Computed values

r2SCAN+rVV10 gives Ag₆S₈TaV (P4̄m2, #115) a conventional cell volume of 425.1 Å³ and a number of atoms in the cell of 16.
r²SCAN gives NaSrNbVO6 (Fdd2) a conventional cell volume (Z = 16) of 1899 Å³.
r2SCAN+U gives CuCd2(PO4)2 (P-1) a conventional cell volume of 164.2 Å³ and a number of atoms in the cell of 13.
SevenNet-0 (machine-learned potential) gives paramontroseite O₂V (remark: doubtful: it relaxed to a cell whose proportions differ from the given one's by over 8%) a conventional cell volume of 136.7 Å³ and a number of atoms in the cell of 12.
PBE+D3(BJ) gives CdS₃Sn (R3m, #160) a conventional cell volume (hexagonal axes, 15 atoms) of 323.7 Å³.
r2SCANh predicts that AlGaLi₆Mg₆P₈ (F4̄3m, #216) has a conventional cell volume of 1634 Å³, a number of atoms in the cell of 88 and a volume per atom of 18.57 Å³.
r²SCAN predicts that HLiMgO₄Ta₂ (P6̄c2, #188) has a conventional cell volume of 575.1 Å³ and a number of atoms in the cell of 54.
r²SCAN predicts that YAl2Si2 (P-3m1) has a conventional cell volume of 99.90 Å³, a number of atoms in the cell of 5 and a volume per atom of 19.98 Å³.